DFT results

Ce3PuO8 (Cmmm) was studied in r2SCAN, where its effective density of valence states at 300 K equals 4.4e+20 per cm³, its distance to the next valence band of its spin equals 0.18 eV and its distance to the valence top of the other spin equals 1.21 eV.
Within r²SCAN+rVV10, LiSc2O3 (Cmmm) is found to have a formation energy of -3.3 eV/atom.